Calculated properties

| crystal | space group | system | theory | remark | result | lab value |
|---|---|---|---|---|---|---|
| yttrium copper carbide (YCuC) | C2/m | - | DFT (r2SCAN) | metallic, and in good metals electrons carry most of the heat | bulk/shear modulus ratio 2.71; speed of longitudinal sound waves 5.07 km/s; sound velocity v_T (shear mode) 2.52 km/s; Debye sound velocity v_D 2.83 km/s; Θ_D 339 K; minimum lattice thermal conductivity κ_min 0.91 W m⁻¹ K⁻¹ | - |
| CaHfO3/4H-SiC interface | - | - | r²SCAN with hybrid band edges | a learned potential made the glass; this method failed a lab check: barrier for electrons | conduction band discontinuity (insulator relative to the semiconductor) 0.283 eV | - |
| rubidium uranium hafnium oxide (Rb2U3HfO12) | R-3m | - | r²SCAN + SOC | - | magnitude of the valence-band spin splitting 0.00 meV; k-linear spin-splitting coefficient of the valence band 0.00 eV Å; conduction-electron spin splitting 0.00 meV; spin-splitting parameter α of the conduction band 0.00 eV Å | - |
| ZrS3 | P21/m | -1.2% biaxial strain in the (001) plane | B1WC | - | computed E_g (direct) 2.000 eV | unstrained ZrS3 (ZrSe3 type, P21/m): smallest direct gap 2.57 eV (single crystal, E perpendicular to b, optical absorption) |
| strontium calcium sulfide (SrCa5S6) | C2/m | V(S) center, 8j site at (0.24, 0.33, 0.75) | r²SCAN with HSE06 band edges | further charges may be stable | unpaired-spin count for q = +2 0.00; unpaired-spin count for q = +1 1; unpaired-spin count for q = 0 0.00 | - |
| Sr3AlO4F | I4/mcm | - | Boltzmann equation in r²SCAN | - | r2SCAN BTE coherent share of κ_lat at room temperature 26.02 %; lattice thermal conductivity anisotropy ratio κ_max/κ_min at room temperature (BTE, r2SCAN) 1.12; r2SCAN BTE phonon thermal conductivity κ_ph in the direction of poorest heat conduction at room temperature 1.74 W m⁻¹ K⁻¹; average phonon linewidth-to-frequency ratio at room temperature from the Boltzmann transport equation with r2SCAN 5.35 %; lattice thermal conductivity (κ_xx + κ_yy + κ_zz)/3 at room temperature in r2SCAN 1.87 W m⁻¹ K⁻¹ | - |
| aluminum antimonide (AlSb) | P4_2/mnm | n-type carriers | HSE06 + SOC | - | highest power factor normalised by the relaxation time at room temperature 12 ×10¹⁰ W/(m K² s); highest power factor normalised by the relaxation time at 600 K 42 ×10¹⁰ W/(m K² s); highest power factor normalised by the relaxation time at 900 K 81 ×10¹⁰ W/(m K² s) | - |
| Ag2IrI6 | R-3 | - | r²SCAN+D3(BJ) | - | bulk modulus B 21 GPa | - |
| CuCNS | P63mc | -3% uniaxial strain along [11-20] | DFT (r2SCAN) | - | directionally averaged hole effective mass (harmonic mean) 0.844 mₑ; strain energy 1.903 meV per atom; uniaxial stress (tension positive) -1.137 GPa | - |
| intermetallic Mg4Ag15Sn | P4/mmm | - | DFT (r2SCAN) | - | width of the hyperbolic region 0.00 eV; interband ε_2 averaged over 800–2500 nm 20 | - |
| chromium palladium telluride (CrPd6Te2) | I4mm | - | r²SCAN + SOC | - | magnetocrystalline anisotropy energy per unit volume 1.15 MJ/m³; magnetocrystalline anisotropy energy 1.2 meV per magnetic atom | - |
| VOF3 | P21/c | - | r²SCAN+rVV10 | - | distance to the convex hull 15 meV per atom; E_coh 4.96 eV atom⁻¹; density 3.23 g/cm3 | VOF3 (phase not stated): density 2.459 g/cm³ (293 K, pycnometry) |
| Pb2GeSi7 | Imm2 | - | vdW-DF-cx | doubtful: it includes the strain energy of another functional's geometry | ΔH_f 0.26 eV atom⁻¹ | - |
| cesium lithium gadolinium sulfide (CsLiGd2S4) | Cmcm | - | r²SCAN+rVV10 | - | ΔH_f -2.11 eV atom⁻¹ | - |
| magnesium indium fluoride (MgInF3) | Pm-3m | - | DFT (r2SCAN) | - | effective mass of electrons 0.42 mₑ | - |
| intermetallic La2AgGa10 | I4/mmm | - | DFT (r2SCAN) | metallic, and in good metals electrons carry most of the heat | bulk/shear modulus ratio 2.20; speed of longitudinal sound waves 4.19 km/s; sound velocity v_T (shear mode) 2.22 km/s; Debye sound velocity v_D 2.49 km/s; Θ_D 272 K; minimum lattice thermal conductivity κ_min 0.65 W m⁻¹ K⁻¹ | - |